Computed values

r²SCAN with HSE06 band edges gives Mg on La's site in LaZnPO (P4/nmm) (in the growth that favours it most) a defect formation energy at mid-gap of 1.41 eV. r²SCAN gives CaHf2Ni9 (R-3m, rhombohedral) an average Bader charge of Ca of 1.32 e, an average Bader charge of Hf of 1.55 e and an average Bader charge of Ni of -0.49 e. HSE predicts that Ge5N8Zn2 (P-42m, tetragonal) has a computed smallest direct band-gap energy E_g,dir of 2.88 eV, a computed energy gap including spin-orbit interaction of 2.88 eV, a theoretical density of 5.82 g/cc and a ΔE vs. competing phases of 108 meV per atom. HSE gives BiOPb4Sb (I4mm, tetragonal) a softest optical mode frequency at q = 0 (negative if unstable) of -27.93 cm⁻¹. r²SCAN+SOC gives BaAlB4O8(OH)·H2O (C2/c, monoclinic) a r2SCAN band gap with spin-orbit coupling of 6.14 eV. r²SCAN gives the (110) surface of L12 Ni3Sn (terminated by half a layer of NiSn over 2 Ni) an out-of-plane displacement of outer tin atoms (positive away from the slab centre) of 0.03 angstrom and an out-of-plane displacement of outer nickel atoms (positive away from the slab centre) of -0.21 angstrom. r²SCAN predicts that K2H4FeS2O10 (P-1) has a cell length a of 5.377 angstrom, a lattice parameter b of 6.427 angstrom, a cell parameter along the c axis of 7.255 angstrom, a theoretical density of 2.730 g/cc and an average nearest-neighbor distance of 1.485 angstrom. r²SCAN gives BInNb2 (P63/mmc, hexagonal) an imaginary dielectric function ε_2 (interband only) at 0.5 eV of 40, an imaginary dielectric function ε_2 (interband only) at 0.75 eV of 37, an imaginary dielectric function ε_2 (interband only) at 1 eV of 32, an imaginary dielectric function ε_2 (interband only) at 1.25 eV of 26, an imaginary dielectric function ε_2 (interband only) at 1.5 eV of 21 and an imaginary dielectric function ε_2 (interband only) at 2 eV of 17. GGA-PBEsol predicts that the (110) surface of Ni4Rh (I4/mmm, tetragonal) (5.4 Å film) has a N(E) within ~0.2 eV of E_F of 1.714 states/eV per atom, a spin polarization near the Fermi level of -46.94 % and a maximum local spin moment of 0.749 μ_B. r²SCAN predicts that NiSi2 on Si(110), with segregated Se has a specific interface energy γ_i of 0.84 J m⁻². r²SCAN gives Ba2NO3Re (Cmcm, orthorhombic) a magnetic moment of 0.07 μ_B/atom. r²SCAN+rVV10 with HSE06 band edges predicts that a La2O2Te(102)/Ge(100) junction, coincidence cell 2 has a band offset VBM(La2O2Te) − VBM(Ge) of -1.23 eV and a band offset CBM(La2O2Te) − CBM(Ge) of 0.715 eV. r²SCAN0 gives CdHgS4Zn2 (I-4, tetragonal) (on the lattice of CdHgZn2Se4) a computed band gap of 2.50 eV. r²SCAN predicts that ordered In0.25Al0.75N (Cm, monoclinic) has an E_f of -1.16 eV per atom. r²SCAN predicts that Ge2HfMn2 (I4/mmm, tetragonal) has an imaginary dielectric function ε_2 (interband only) at 3 eV of 12 and an imaginary dielectric function ε_2 (interband only) at 5 eV of 10. r²SCAN gives CuLuS3Sr (Cmcm, orthorhombic) a per-atom electron population of the occupied Lu(5d) states of 2.0, a per-atom electron population of the occupied Lu(4f) states of 14, a barycentre of the filled part of the Lu 4f band referenced to the valence band edge E_v of -4.54 eV, a per-atom electron population of the occupied Cu(3d) states of 9.7, a barycentre of the filled part of the Cu 3d band referenced to the valence band edge E_v of -1.96 eV and a per-atom electron population of the occupied S(3p) states of 5.0.